First-principles data

| compound | space group | system | theory | remark | conduction band minimum below the vacuum level [eV] |
|---|---|---|---|---|---|
| Zr2TiS4Se2 | Cm, #8 | freestanding sheet, 1 layer | rVV10 | - | 5.47 |
| Na2Mn3Cl8 | R-3m | (0001) surface, ending in Na over 4 Cl, from the bulk band edges | r2SCAN+U | - | 1.33 |
| La11Y5O24(110) slab | C2, #5 | top layer La3O4, then LaO2, from the bulk band edges | DFT-HSE06 | - | 0.06 |
| Sr2Cu2HfS5 | C2/m | (20-1) surface, ending in half a plane of HfS2 over Cu, from the bulk band edges | DFT-HSE06 | - | 4.96 |
| TaTi2O6(11-20) slab | P-31m, #162 | 9.9 Å film | DFT-HSE06 | - | 3.75 |
| rubidium tetraperoxotantalate(101) slab | I-42m, #121 | top layer half a layer of Rb, then O, from the bulk band edges | DFT-HSE06 | - | -0.42 |
| CaBi2S4 | - | neutral Bi vacancy in a sheet, 28-atom cell | DFT-HSE06 | doubtful | 5.04 |
| lithium oxide(001) slab | P4_2/mnm, #136 | 9.2 Å film | HISS | - | 1.24 |
| RbZnP(11-20) slab | P6_3/mmc, #194 | 6.1 Å film | DFT-PBEsol | - | 2.64 |
| TiGeO4(100) slab | Cmmm, #65 | top layer O, then TiGeO2, from the bulk band edges | DFT-r2SCAN | - | 6.08 |
| V2MoO6(101) slab | P4_2/mnm, #136 | 8.1 Å film | DFT-r2SCAN | - | 5.49 |
| Ba7Ir6O19 | C2/m | (201) surface, ending in BaO over Ir, from the bulk band edges | DFT-r2SCAN | - | 3.45 |